## Ti2Al0.25In0.75C [P63/mmc], random alloy
r²SCAN results
ΔE_f: -0.79 eV/atom

## LiCaAs [P4/nmm]
PBEsol results
ΔE_f: -0.70 eV/atom

## FrZnBi [P-6m2, #187]
r2SCAN+rVV10 results
ΔE_f: -0.34 eV/atom

## Y5RhAg4 [P4/mmm, #123]
r²SCAN results
ΔE_f: -0.43 eV/atom

## Ta3SeBr7 [P3m1, #156]
r2SCAN+rVV10 results
ΔE_f: -1.05 eV/atom

## MgBe2HgTe4 [P-42m]
PBEsol results
ΔE_f: -0.36 eV/atom

## La2PdS3 [C2/c]
r2SCAN+rVV10 results
ΔE_f: -2.02 eV/atom

## LaInGaSn [Pmmm, #47]
r2SCAN+SOC results
ΔE_f: -0.56 eV/atom

## Cs2ZnGe3Se8 [P212121, #19]
LDA results
ΔE_f: -0.62 eV/atom

## Ba4Th3PuN8 [R-3m, #166]
r²SCAN results
ΔE_f: -1.32 eV/atom

## ordered Cs2.5K0.5Bi [P-6m2, #187]
r²SCAN results
ΔE_f: -0.50 eV/atom

## ordered Sr0.75Ca0.25O [Pm-3m, #221]
r²SCAN results
ΔE_f: -3.00 eV/atom

## TiRhCuGa [F-43m, #216]
r²SCAN results
ΔE_f: -0.56 eV/atom

## BeAl2SiN4 [I-42m, #121]
r2SCAN+rVV10 results
ΔE_f: -1.52 eV/atom

## Mn2FeGa [P4/mmm]
MACE-MPA-0 (machine-learned potential) results
ΔE_f: -0.08 eV/atom

## Ti2PdP2 [P63/mmc, #194]
r²SCAN results
ΔE_f: -0.95 eV/atom

## Mo2NbW5 [Cmmm]
PBEsol results
ΔE_f: -0.03 eV/atom

## YCoZn [C2/m, #12]
r²SCAN results
ΔE_f: -0.21 eV/atom

## La2GaSn2 [C2/m, #12]
r²SCAN results
ΔE_f: -0.83 eV/atom

## Gd2TiO5 [Pnma, #62]
r²SCAN results
ΔE_f: -3.66 eV/atom

## LaIn2Al [P4/mmm, #123]
optB88-vdW results
ΔE_f: -0.42 eV/atom

## WSi3C4 [Cm, #8]
SG4 results
remark: doubtful: it includes the strain energy of another functional's geometry
ΔE_f: 0.17 eV/atom

## FeF3 [R-3, #148]
r2SCAN+U+rVV10 results
ΔE_f: -2.51 eV/atom
experimental value: FeF3 (R-3c): formation enthalpy = -1020 kJ/mol

## V5RuSi2 [P-4m2, #115]
r2SCAN+SOC results
ΔE_f: -0.63 eV/atom